Computed values

According to r2SCAN, BaIn3Ga (Cmcm) has a Ba-5d N(E$_F$) per eV per Ba atom of 0.15, an In-5s N(E$_F$) per eV per In atom of 0.039, an In-5p N(E$_F$) per eV per In atom of 0.14, a Ga-4s N(E$_F$) per eV per Ga atom of 0.011 and a Ga-4p N(E$_F$) per eV per Ga atom of 0.17. According to r2SCAN+U shifted to the HSE06 gap, Na3Y2MnO6 (C2/m) has a refractive index n for 589 nm light polarised at 31° to the c axis of 1.82, a refractive index n$_b$ at 589 nm of 1.91 and a refractive index n at 13° from [100] (λ = 589 nm) of 1.99. At the r2SCAN+U level, MnInVF$_6$ (C2) shows a specific heat capacity at constant volume c$_V$ (T = 298 K) of 0.583 J/g·K. According to r2SCAN+rVV10 with HSE06 band edges, Fm-3m Al(111) on R-3 ZnPdF6(01-12) (remark: this method failed a lab check: a barrier's change between two metals on one substrate) has an electron barrier height of 0.852 eV and a hole barrier height of 3.05 eV. According to r2SCAN, Ba$_3$MoO$_6$ (C2/m) has a rigidity modulus of 22.8 GPa, a Young's modulus (Y) of 63.6 GPa, a Poisson's coefficient ν of 0.39, a ρ$_{calc}$ of 5.95 g/cm3, a hydrostatic bulk modulus of 97.7 GPa and an elastic anisotropy index Aᵁ of 8.6. At the optB86b-vdW level, the (20$\bar{1}$) Ta$_2$PdS$_6$ surface (C2/m) shows a WF of 5.73 eV. At the HSE06 level, a phosphorus–vacancy defect pair (P$_\text{S}$–V$_\text{Mo}$) in molybdenite (MoS$_2$) (P6$_3$/mmc) (remark: P_S–v_Mo(0) can rearrange into a lower defect; P_S–v_Mo can rearrange into a lower defect) shows a pairing energy for E$_F$ at the VBM (> 0 is attractive) of 1.73 eV and a pairing energy for neutral pair from neutral constituents (> 0 is attractive) of 1.73 eV. According to r2SCAN, Y2Al3Sn (Pmm2) has an interband ε$_2$ at 3 eV of 15 and an interband ε$_2$ at 5 eV of 7.6. At the r2SCAN level, K2AlGaTe4 (I-42m) shows a lowest optical phonon frequency at Γ (imaginary shown as negative) of 60.10 cm-1, a direction-averaged optical dielectric constant of 6.031 and an orientationally averaged refractive index in the long-wavelength limit of 2.456. At the r2SCAN level, Sc$_5$Pd$_9$Si$_7$ (P$\bar{6}$) shows a Sc 3d electron count per atom (filled states) of 1.9, a centre of gravity of the occupied Sc 3d states with respect to the Fermi energy of -2.25 eV, a Pd 4d electron count per atom (filled states) of 9.2, a centre of gravity of the occupied Pd 4d states with respect to the Fermi energy of -4.11 eV, a Si 3p electron count per atom (filled states) of 3.1 and a centre of gravity of the occupied Si 3p states with respect to the Fermi energy of -3.56 eV. According to r2SCAN, ScMg$_3$Al$_4$B$_{16}$ (P6/mmm) has a cell volume per atom of 8.9 Å³/atom. At the HSE06 level, NaLiUBr$_6$ (P$\bar{3}$1c) shows a size of the largest magnetic moment inside any uranium atomic sphere of 1.94 Bohr magnetons. At the TM level, Ba2CuO2F2 (I4/mmm) (at 2 GPa) shows a N(E) within ~0.2 eV of E$_F$ of 0.106 states/eV per atom. At the r2SCAN level, chalcopyrite-type BeSiP$_2$ shows a main Raman peak position of 347 cm-1, a percentage contribution of the strongest mode to the total integrated Raman intensity of 23, a scattering efficiency of the most intense Raman band of 840 ×10⁻⁹ per cm per sr, a Raman efficiency summed over all modes of 3600 ×10⁻⁹ per cm per sr and an isotropic average of the electronic dielectric tensor of 8.68. At the r2SCAN level, ScTa$_4$Ru$_5$ (P4/mmm) shows a spontaneous magnetization of 0.10 T and a spin polarization ratio at the Fermi level of 59 %. According to r2SCAN+U+rVV10 and HSE06, Tl$_2$MnF$_5$·H$_2$O (Cmcm) has a low-frequency dielectric constant of 13.0. At the HSE06 level, CaNdInBr6 (P-31c) (remark: 4f levels left out) shows a theoretical minimum direct band gap of 3.81 eV. According to r2SCAN, Ni2AuZn4 (I4/mmm) has an interband ε$_2$ at 0.5 eV of 70, an interband ε$_2$ at 0.75 eV of 42, an interband ε$_2$ at 1 eV of 36, an interband ε$_2$ at 1.25 eV of 20, an interband ε$_2$ at 1.5 eV of 18 and an interband ε$_2$ at 2 eV of 14. At the LDA level, CoNiFeCu (Pmm2) ((1+1) SL) (remark: doubtful: it includes the strain energy of another functional's geometry) shows a heat of formation of 0.09 eV atom⁻¹. At the r2SCAN level, LiBe$_4$BN$_4$ (R$\bar{3}$m) shows a heat of formation of -1.05 eV atom⁻¹. According to r2SCAN, SrY$_3$Rh$_8$ (R3m) has a shortest Rh–Rh distance of 2.63 Å, a shortest Y–Rh bond length of 3.08 Å and a shortest Sr–Rh bond length of 3.12 Å. At the r2SCAN+rVV10, from the Fermi surface level, HfTaC$_2$ (R$\bar{3}$m) shows an average Drude plasma frequency of 6.45 eV. According to r2SCAN+rVV10 with HSE06 band edges, a selenium self-interstitial in ordered CdSe$_{0.25}$S$_{0.75}$ (R3m) (Δμ at the growth limit of lowest defect ΔH$_f$) (remark: further charges may be stable) has a ΔE$_f$(q = +2) with the Fermi energy at the VBM of 1.32 eV, a ΔE$_f$(q = 0) with the Fermi energy at the VBM of 1.71 eV and a ΔE$_f$(q = -1) with the Fermi energy at the VBM of 4.36 eV. According to r2SCAN, NaTl$_2$AgF$_6$ (R3) has a ΔE$_{hull}$ of 39 meV atom⁻¹, a cohesive energy (E$_{coh}$) of 3.35 eV atom⁻¹, a ρ$_{calc}$ of 6.40 g/cm3 and a ΔH$_f$ (incl. SOC) of -1.981 eV atom⁻¹.